First-principles data

## Ba4As2HBr (R-3m)
LDA results
remark: doubtful: it relaxed to a cell whose proportions differ from the given one's by over 8%
theoretical band gap: 1.13 eV